Computed values

When K2AcPuO6 (P21/c) is calculated with r2SCAN+U, the cell volume V is 342.8 Å³, the number of atoms in the cell is 20 and the volume per atom is 17.14 Å³.
When KCdWNbO6 (F-43m, cubic) is calculated with LDA, the conventional cell volume (Z = 4) is 481.8 Å³ and the volume per atom is 12.04 Å³.
When ZnVGe (P4/nmm, tetragonal) is calculated with optPBE-vdW, the conventional cell volume (6 atoms) is 92.91 Å³ and the volume per atom is 15.49 Å³.
When Pb3Hg2ZnTe6 (P3m1, trigonal) is calculated with PET-MAD-S 1.6 (machine-learned potential), the volume of the unit cell is 475.1 Å³, the number of formula units Z is 1 and the volume per atom is 39.59 Å³.
We ran r2SCAN+rVV10 on NiPS (Pca21, orthorhombic) and found that its unit-cell volume (Z = 4) is 167.5 Å³ and its volume per atom is 13.96 Å³.
When Au4AgIn (Cmmm, orthorhombic) is calculated with HSE, the unit-cell volume (Z = 2) is 218.6 Å³.
We ran rVV10 on Sn2C3 (R3m, rhombohedral) and found that its unit cell volume (hexagonal axes) is 446.0 Å³ and its number of formula units Z is 6.
We ran r²SCAN on Ga2InAs2Sb (P3m1, trigonal) and found that its conventional cell volume is 320.9 Å³ and its number of atoms in the cell is 12.
We ran r²SCAN on ScW2N5 (Cmcm, orthorhombic) and found that its cell volume is 399.7 Å³, its number of atoms in the cell is 32 and its volume per atom is 12.49 Å³.
We ran SevenNet-0 (machine-learned potential) on MgHg7S5Se3 (P3m1, trigonal) and found that its unit cell volume is 447.8 Å³, its number of formula units Z is 1 and its volume per atom is 27.99 Å³.
When Ti2V2CN3 (R-3m, rhombohedral) is calculated with GGA-PBEsol, the unit cell volume (hexagonal axes, 24 atoms) is 215.8 Å³.
When GaAl3P2As2 (Pm, monoclinic) is calculated with PET-OMat-S (machine-learned potential), the cell volume V (8 atoms) is 177.3 Å³.
When MnRh2Se4 (Fd-3m, cubic) is calculated with r²SCAN, the volume of the conventional unit cell is 1163 Å³ and the number of atoms in the cell is 56.
We ran r²SCAN on YNiZn4 (Cmcm, orthorhombic) and found that its conventional cell volume is 392.6 Å³ and its number of formula units Z is 4.
We ran r2SCAN+rVV10 on galena (PbS) (Fm-3m) and found that its cell volume is 210.3 Å³ and its number of atoms in the cell is 8.
We ran r2SCAN+U on NiPdO3 (R-3, rhombohedral) and found that its volume of the conventional unit cell (hexagonal axes) is 309.3 Å³, its number of formula units Z is 6 and its volume per atom is 10.31 Å³.
We ran r²SCAN on BeGa2O4 (Fd-3m, cubic) and found that its volume of the unit cell (Z = 8) is 501.8 Å³ and its volume per atom is 8.960 Å³.
When MnRhGe (P-62m, hexagonal) is calculated with GGA-PBEsol, the unit cell volume is 128.4 Å³ and the number of atoms in the cell is 9.
When BeSe (P42/mnm, tetragonal) is calculated with GGA-PBE, the unit cell volume is 145.5 Å³ and the number of formula units Z is 4.
We ran GGA-PBEsol on Na2MgP (P4/nmm, tetragonal) and found that its conventional cell volume is 199.4 Å³ and its number of atoms in the cell is 8.
When Cd5HgSe4Te2 (P3m1, trigonal) is calculated with SOGGA, the conventional cell volume (12 atoms) is 359.5 Å³ and the volume per atom is 29.96 Å³.
We ran GGA-PBEsol on AlBN2 (R3m, rhombohedral) and found that its conventional cell volume (hexagonal axes) is 196.0 Å³ and its number of atoms in the cell is 24.
When Ga2SnGeO7 (Cm, monoclinic) is calculated with r²SCAN, the unit cell volume is 268.1 Å³, the number of atoms in the cell is 22 and the volume per atom is 12.19 Å³.
When tetragonal BaO2 (I4/mmm) is calculated with rev-vdW-DF2, the unit cell volume is 98.88 Å³ and the number of formula units Z is 2.